Computed values

| compound | space group | functional | remark | magnetic moment [μB per formula unit] |
|---|---|---|---|---|
| GaAl4Sb5 | Imm2 | r2SCAN+rVV10 | - | 0.00 |
| Fe2GaAl | I4/mmm | r2SCAN | - | 0.00 |
| TiIn2AlO6 | R3 | WC | another spin order may be lower | 0.81 |
| NbMo2Te2Se4 | P3m1 | r2SCAN+rVV10 | - | 0.85 |
| YZrRh2 | Amm2 | r2SCAN | - | 0.00 |
| Tl2SrUSe4 | P2/m | r2SCAN+rVV10 | - | 0.00 |
| Co5Li | P4/mmm | r2SCAN | another spin order may be lower | 8.88 |
| CoCu | C2/m | LAK | another spin order may be lower | 1.78 |
| Mn9O8Cl2 | P1 | r2SCAN | - | 5.00 |
| ErNi2P2 | I4/mmm | r2SCAN | 4f moments left out | 0.00 |
| L10 MnGa | - | LDA | other calculations of this phase find no net moment | 2.27 |
| Al3CO2 | P2_1/c | r2SCAN | - | 0.00 |
| KFeAuAs2 | I-4m2 | PBE | - | 0.00 |
| Ba3WO6 | Fm-3m | r2SCAN | - | 0.00 |
| K2GdP2S7 | C2 | r2SCAN+rVV10 | - | 7.00 |
| PdRhO4 | Fdd2 | r2SCAN | - | 1.00 |